First-principles data

With DFT-PBEsol, we obtain for Co2Ti2Dy (I4/mmm) (ε_[100] = -1.5%, uniaxial) (remark: doubtful) a longitudinal stress in uniaxial tension (+) or compression (−) of -2.115 GPa.